Simulation summary

monoclinic RuCuBaF7 (Cc, monoclinic) / DFT-r2SCAN / volume of the unit cell (40 atoms): 535.2 Å³ / volume per atom: 13.38 Å³